Simulation summary

compound & symmetry & theory & result \\
\hline
Zr2O & P-31m & r2SCAN & unit cell volume 143.0 Å³; number of formula units Z 3; volume per atom 15.89 Å³ \\
In2S3 & P61 & PBEsol & unit cell volume 770.2 Å³; number of atoms in the cell 30 \\
CaNi & R-3m & r2SCAN & cell volume (hexagonal axes, 12 atoms) 296.6 Å³; volume per atom 24.72 Å³ \\
Cu₄Mg₃WO₈ & R3̄m & HSE06 & cell volume (hexagonal axes) 564.0 Å³; number of formula units Z 3; volume per atom 11.75 Å³ \\
LiSr₂AgP₂ & Amm2 & PBEsol & unit cell volume 1059 Å³; number of formula units Z 8 \\
cubic calcium titanate & Pm3̄m & SOGGA & unit-cell volume (Z = 1) 56.57 Å³ \\
Ca₃LaNP₂ & Immm & r2SCAN & cell volume V (Z = 2) 335.9 Å³ \\
TiZr₂S₅Se & Cm & r²SCAN+D3(BJ) & unit cell volume 396.1 Å³; number of atoms in the cell 18; volume per atom 22.01 Å³ \\